compound, space group, method, volume of the conventional unit cell [Å³], number of formula units Z
tetragonal Sr4CaS5, "I4/mmm, no. 139", r2SCAN, 535.0, 2